Calculated properties

Compound & Space group & Method & Remark & Result \\
\hline
triclinic Sc$_{2}$Hf$_{5}$O$_{13}$ & P1 & r2SCAN meta-GGA & - & cell volume 225.6 Å³; number of atoms in the cell 20 \\
hexagonal LiIn$_{2}$ & P6$_{3}$/mmc & r2SCAN meta-GGA & - & cell volume 154.4 Å³; number of formula units Z 2 \\
InAl3AsPSb2 & Cm & SCAN+rVV10 & - & cell volume 420.9 Å³; number of atoms in the cell 16 \\
tetragonal CaIn$_{2}$Te$_{4}$ & I4/m & PET-OMAD-S (machine-learned potential) & - & cell volume 485.9 Å³; number of formula units Z 2 \\
orthorhombic germanium(II) sulfide & - & rev-vdW-DF2 & - & cell volume 167.6 Å³; number of atoms in the cell 8 \\
trigonal Sr$_{2}$Zn$_{3}$ & P$\bar{3}$m1 & PBEsol+D3(BJ) & - & cell volume 135.3 Å³; number of atoms in the cell 5 \\
cubic thorium(IV) selenide & Fm$\bar{3}$m & r2SCAN meta-GGA & - & cell volume (Z = 4) 341.4 Å³ \\
rhombohedral Pd$_{12}$Au$_{6}$Sb & R$\bar{3}$ & r2SCAN meta-GGA & - & cell volume (hexagonal axes, 57 atoms) 908.0 Å³ \\
tetragonal scheelite bismuth orthovanadate & - & r2SCAN+rVV10 & - & cell volume (Z = 4) 301.6 Å³ \\
wurtzite cadmium(II) selenide & P6$_{3}$mc & WC & - & cell volume 113.6 Å³; number of atoms in the cell 4; volume per atom 28.41 Å³ \\
Ti2CdSi & Pmmm & PET-OMAD-S (machine-learned potential) & - & cell volume (4 atoms) 63.93 Å³ \\
Ti2ON2 & C2/c & r2SCAN meta-GGA & - & cell volume (20 atoms) 207.2 Å³ \\
trigonal In$_{2}$GaN$_{3}$ & P$\bar{3}$m1 & DFT (PBEsol) & - & cell volume (Z = 1) 69.08 Å³ \\
tetragonal TiHfCAs & P4/mmm & DFT-LDA & - & cell volume 58.75 Å³; number of atoms in the cell 4 \\
Zr2Au2Al3Ga & Fmmm & DFT (PBEsol) & - & cell volume 547.2 Å³; number of atoms in the cell 32; volume per atom 17.10 Å³ \\
L21 Cu$_{2}$TiAl & - & revTPSS & - & cell volume (Z = 4) 211.8 Å³ \\
monoclinic Ge$_{4}$Se$_{3}$S & Pm & rev-vdW-DF2 & - & cell volume (8 atoms) 182.6 Å³; volume per atom 22.83 Å³ \\
YTaO4 & P-4m2 & MACE-MPA-0+D3(BJ) (machine-learned potential) & - & cell volume (6 atoms) 68.61 Å³ \\
rhombohedral Ni$_{2}$PdIn$_{4}$ & R$\bar{3}$m & HSE06 hybrid DFT & - & cell volume (hexagonal axes) 404.7 Å³; number of formula units Z 3 \\
trigonal Rb$_{2}$Ge$_{2}$PAs & P3m1 & PET-MAD-S 1.6 (machine-learned potential) & - & cell volume 167.1 Å³; number of formula units Z 1 \\
tetragonal Rb$_{4}$AuOBr & I4mm & r2SCAN+rVV10 & - & cell volume (14 atoms) 497.1 Å³ \\
α-oxygen & C2/m & rVV10 & doubtful & cell volume (4 atoms) 69.16 Å³; volume per atom 17.29 Å³ \\
IrBeSi & P4/nmm & r2SCAN meta-GGA & - & cell volume (Z = 2) 73.26 Å³; volume per atom 12.21 Å³ \\
AgMnF4 & P21/c & DFT (PBE) & - & cell volume (Z = 2) 176.4 Å³ \\
KNa2VO4 & I-42m & HSE06 hybrid DFT & - & cell volume 244.9 Å³; number of formula units Z 2 \\
CaBeGe & P63/mmc & r2SCAN meta-GGA & - & cell volume (12 atoms) 233.2 Å³; volume per atom 19.43 Å³ \\
rhombohedral CdVF$_{6}$ & R$\bar{3}$ & r2SCAN meta-GGA & - & cell volume (hexagonal axes) 329.3 Å³; number of formula units Z 3; volume per atom 13.72 Å³ \\
tetragonal cadmium(II) sulfide & P4$_{2}$/mnm & BEEF-vdW & - & cell volume (8 atoms) 224.0 Å³ \\
hexagonal HfTaN$_{2}$ & P$\bar{6}$m2 & DFT-LDA & - & cell volume (Z = 1) 42.57 Å³; volume per atom 10.64 Å³ \\
wurtzite cadmium(II) oxide & - & HSE06 hybrid DFT & - & cell volume 65.24 Å³; number of formula units Z 2 \\
monoclinic Rb$_{2}$Te$_{5}$ & C2/m & r2SCAN meta-GGA & - & cell volume (14 atoms) 564.7 Å³ \\
monoclinic PtSi$_{15}$B$_{8}$P$_{8}$ & C2 & r2SCAN meta-GGA & - & cell volume (Z = 2) 976.6 Å³ \\